| formula | symmetry | case | functional | remark | result |
|---|---|---|---|---|---|
| AuPtY2 | Amm2, no. 38 | at the lattice parameters of Y2PtCu | DFT-PBEsol | - | density of electronic states g(E) within roughly 0.2 eV on either side of the Fermi level 0.585 states/eV per atom; average electron speed at the Fermi level 4.604 10⁵ m/s; orientationally averaged unscreened plasma frequency 4.312 eV; orientation-averaged ρλ product 15.15 10⁻¹⁶ Ω m² |
| AuMg2Pt | P4/mmm, no. 123 | - | DFT (r2SCAN) | - | 11 component of the elastic stiffness tensor in Voigt notation 194 GPa; 12 component of the elastic stiffness tensor in Voigt notation 44.8 GPa; 13 component of the elastic stiffness tensor in Voigt notation 91.8 GPa; 33 component of the elastic stiffness tensor in Voigt notation 163 GPa; 44 component of the elastic stiffness tensor in Voigt notation 65.5 GPa; 66 component of the elastic stiffness tensor in Voigt notation 6.3 GPa |
| (101) palladium(II) selenide surface | P42/mmc, no. 131 | thickness t = 12.7 Å | DFT-PBEsol | - | density of electronic states g(E) within roughly 0.2 eV on either side of the Fermi level 0.224 states/eV per atom |
| InPd8Pt2 | C2/m, no. 12 | - | DFT (r2SCAN) | - | plasma energy ħω_p 3.98 eV; root-mean-square Fermi velocity 2.68 ×10⁵ m/s; figure of merit ρ0λ 10.4 ×10⁻¹⁶ Ω m²; ωp,min 3.74 eV; maximum plasma frequency 4.24 eV; resistivity × MFP along the best axis 9.07 ×10⁻¹⁶ Ω m² |
| Ba2Lu2O5 | Ima2, no. 46 | for T = 600 K | DFT (r2SCAN) | - | third-order force as a percentage of the second-order force for classical thermal displacements 24; % of heat-carrying phonon scattering from 4ph processes 16; Wigner coherence term as a percentage of total κL 32 |
| In6P4SbAs | Cm | - | r2SCAN0 | - | calculated smallest direct gap 1.269 eV |
| LaCuZnIn | F-43m | - | DFT (r2SCAN) | - | D(EF) 0.37 per eV per atom |
| Ag2GeMgTe4 | I-42m, no. 121 | temperature: 300, mass of: Ag, mass: 63.5 | Boltzmann equation in r2SCAN, with Ag's mass set to 63.5 | - | average lattice thermal conductivity at room temperature (BTE, r2SCAN) with the atomic mass of one element changed 1.44 W/mK; largest principal value of the r2SCAN BTE lattice thermal conductivity tensor at room temperature with the mass of one element artificially altered 1.58 W/mK; smallest principal component of the lattice thermal conductivity tensor at room temperature from the Boltzmann transport equation with r²SCAN and a modified mass for one element 1.15 W/mK; κL,max/κL,min at room temperature (r²SCAN, BTE, mass of one element modified) 1.37; orientationally averaged lattice thermal conductivity κl at room temperature with monoisotopic elements and mass substitution on one species (Peierls–Boltzmann equation, r2SCAN) 1.46 W/mK; mean phonon Γ/ω at room temperature (r2SCAN BTE, atomic mass of one species altered) 3.16 % |
| N6O24Ti17 | C2, no. 5 | - | r2SCAN+U | - | 44 component of the elastic stiffness tensor in Voigt notation 86.7 GPa; 55 component of the elastic stiffness tensor in Voigt notation 98.3 GPa; 66 component of the elastic stiffness tensor in Voigt notation 52.0 GPa; 15 component of the elastic stiffness tensor in Voigt notation 0.9 GPa; 25 component of the elastic stiffness tensor in Voigt notation -0.2 GPa; 35 component of the elastic stiffness tensor in Voigt notation -0.5 GPa |
| Hf4GaGeSi2 | P-6m2 | - | DFT (r2SCAN) | - | bulk modulus B 113 GPa |
| KRbSZn | F-43m, no. 216 | - | AM05+U | doubtful | electron effective mass m* 0.43 m0 |
| Cs4PoSe | P4/mmm, no. 123 | - | r2SCAN+rVV10 shifted to the HSE06 gap | - | refractive index perpendicular to the c axis at 589 nm 2.08; c-axis refractive index at 589 nm 2.09 |
| Rb2MnSe2 | Ibam | - | r2SCAN+rVV10 | - | effective electron mass in the a direction 0.34 m0; electron mass parallel to the c-axis 0.36 m0; electron effective mass me* along the b direction 0.37 m0 |
| zinc telluride | - | (Al_Zn + Cl_Te) complex | hybrid DFT (HSE06) | Al_Zn–Cl_Te can rearrange into a lower defect; shallow levels aren't counted | highest charge state in which the defect is stable 2 e |
| GaMg2Ni2 | C2/c, no. 15 | - | DFT (r2SCAN) | - | ρλ along the worst axis 27.4 ×10⁻¹⁶ Ω m² |
| C2SbSeZr4 | P-6m2, no. 187 | - | PBEsol + spin-orbit coupling | - | root mean square electron velocity on the Fermi surface 0.55 ×10⁶ m/s; ħω_ln 18 meV; ħω̄_2 29 meV; product λ⟨ω²⟩ of electron-phonon coupling strength and mean-square phonon energy 310 meV²; phonon energy ħω where cumulative λ(ω) reaches λ/2 18 meV; high-energy cut-off of the phonon spectrum 69 meV |